DFT results

AcSF (space group No. 129), N-on-S substitution (NS) by r2SCAN with HSE06 band edges (remark: further charges may be stable) -> charge-state transition level (3+/2+) under the CBM 2.80 eV, charge-state transition level (2+/0) referenced to the VBM 1.46 eV, charge-state transition level (2+/0) under the CBM 1.46 eV, charge-state transition level (0/1-) referenced to the VBM 1.60 eV, charge-state transition level (0/1-) under the CBM 1.32 eV
Ag<sub>2</sub>MgSiO<sub>4</sub> (space group No. 82), at 6 GPa by TASK -> calculated energy band gap 1.9 eV
BaSrCaWO<sub>6</sub> (space group No. 8) by r²SCAN (remark: signs depend on the cell's orientation) -> nonlinear optical coefficient d<sub>33</sub> -1.01 pm/V, nonlinear optical coefficient d<sub>12</sub> 0.90 pm/V, nonlinear optical coefficient d<sub>31</sub> 0.66 pm/V, nonlinear optical coefficient d<sub>13</sub> -0.47 pm/V, nonlinear optical coefficient d<sub>32</sub> 0.36 pm/V, nonlinear optical coefficient d<sub>11</sub> -0.24 pm/V
Y<sub>6</sub>Ge<sub>2</sub>SbSe<sub>3</sub> (space group No. 12) by r2SCAN+rVV10 -> yttrium 4d occupation number per atom 2.0, germanium 4s occupation number per atom 1.4, Ge 4s-band center vs. E<sub>F</sub> (occupied states) -8.22 eV, germanium 4p occupation number per atom 3.3, Ge 4p-band center vs. E<sub>F</sub> (occupied states) -1.78 eV, antimony 5s occupation number per atom 1.5
Sc<sub>4</sub>AsS<sub>3</sub> (space group No. 166) by r2SCAN+rVV10 -> volume 18 Å^3/atom
CuMgO2 (space group #141), at 600 K by r²SCAN -> median group velocity of heat-carrying phonons along the direction of highest thermal conductivity 3.8 km s⁻¹, median lifetime of the phonons responsible for heat conduction along the easiest heat-flow direction 5.6 ps
ZrVO4 (space group C2/m), F substituting for O (site 2 of 4), 6.25% F by PBEsol -> calculated energy separation between the highest filled and lowest empty states 0.000 eV
Sr<sub>3</sub>Au<sub>2</sub>Ge<sub>2</sub> (strontium gold germanide), (001) film, about 14 Å thick (on the ordered crystal's own axes) by PBEsol -> workfunction 3.0 eV
CuAlGe<sub>2</sub>O<sub>6</sub> (space group No. 146), at 8 GPa by r²SCAN -> lowest q = 0 optical phonon frequency ν<sub>opt</sub> (minus sign if imaginary) 118.7 1/cm
C17H12FN3OS2 (space group P-1) by r2SCAN+rVV10 -> energy above hull (E<sub>hull</sub>) 278 meV/atom, cohesive energy 5.16 eV per atom, ρ 1.63 g/cm^3
2H-SnS2 (space group P-3m1) by r2SCAN+rVV10 -> d<sub>NN</sub>(Sn–S) 2.57 Å
TlAlCr<sub>2</sub>O<sub>8</sub> (thallium aluminum chromium oxide) (space group No. 12) by r²SCAN -> energy above hull (E<sub>hull</sub>) 0.0 meV/atom, cohesive energy 5.00 eV per atom, ρ 4.29 g/cm^3, formation energy with SOC -2.030 eV per atom